Calculated properties

SbTe₂ in C2/m by PET-OMAD-S+D3(BJ) (machine-learned potential) => unit cell volume (Z = 8) 704.9 Å³
thallium antimony sulfide in C2/c by r2SCAN+rVV10 => unit cell volume (16 atoms) 434.6 Å³, volume per atom 27.16 Å³